First-principles data

We ran DFT (r2SCAN) on tetragonal BaYSe2F (space group P4/mmm) and found that its volume of the unit cell is 136.0 Å³ and its number of atoms in the cell is 5.